Task: estimate the r²SCAN + spin-orbit coupling result for LaY2NpO8 (space group P2/m, monoclinic).
Answer: valence-band spin splitting Δ_v 0.00 meV, spin-splitting coefficient α_VB 0.00 eV Å, conduction-band spin splitting 0.00 meV and SOC-induced spin-splitting parameter α (conduction band) 0.00 eV Å

Q: What does r²SCAN+rVV10 give for Cs3KTe2 (space group P-4m2, tetragonal)?
A: The CBM effective mass is 0.34 m_e.